Simulation summary

We ran r²SCAN on Pb3SnSe3Te (space group R3m) (-3% biaxial strain in the (0001) plane, other dimensions held) and found that its mean nearest-neighbour distance is 3.024 Å, its shortest bond length from Pb to its first coordination sphere is 3.025 Å and its maximum first-shell bond length around lead is 3.178 Å.
When the (001) surface plane of silicon(IV) oxide (SiO2) (space group No. 9) (top layer half a plane of O, then Si, O and O) is calculated with r²SCAN, the averaged surface energy E_surf is 1.39 J/m², the energy of occupied surface states above the valence band maximum is 3.54 eV, the bulk CBM minus lowest unoccupied surface-state energy is 0.93 eV and the average tensile surface stress (τ11 + τ22)/2 is 1.0 N/m. In the lab, SiO2 (phase not stated) shows a mean surface energy of 0.3 J/m².
We ran r²SCAN on TlTaSi3O9 (space group P-6c2) and found that its average volume of thallium atoms by Bader partitioning is 30.8 Å^3, its average volume of tantalum atoms by Bader partitioning is 8.8 Å^3, its average volume of silicon atoms by Bader partitioning is 2.8 Å^3 and its average volume of oxygen atoms by Bader partitioning is 16.4 Å^3.
We ran r²SCAN on BaCa2Ge2 (space group P21/m) and found that its CIE L* is 74, its a* is -3, its CIELAB b* is -3 and its C*ab is 4.
We ran r²SCAN on Nb3PbS6 (space group No. 193) and found that its DOS at EF with SOC is 0.30 per eV per atom.
We ran r2SCAN+rVV10 on LiNaRb2Se2 (space group No. 72) and found that its average volume per atom is 28.2 Å^3/atom.
When Fe4TaSc (space group No. 216) is calculated with r²SCAN, the unscreened Drude plasma energy is 3.84 eV, the first (lowest) plasmon energy is 9.52 eV, the −Re(ε)/Im(ε) at a wavelength of 633 nm is 0.03, the solar absorptance αs (opaque) is 41 %, the visible light transmission (VLT) through a 10 nm film is 16 % and the interband ε2 averaged over 800–2500 nm is 34.
We ran r2SCAN+U+rVV10 on MnIF2 (space group No. 12) and found that its formation energy is -2.05 eV/atom.